DFT results

Within PBE+D3(BJ), palladium titanium molybdenum sulfide (PdTiMoS6) [Cm, No. 8] is found to have a unit-cell volume of 315.5 Å³ and a number of formula units Z of 2. Within DFT-LDA, SnGeSe4 [P-3m1] (remark: doubtful: it relaxed to a cell whose proportions differ from the given one's by over 8%) is found to have a cell volume of 135.6 Å³ and a number of formula units Z of 1.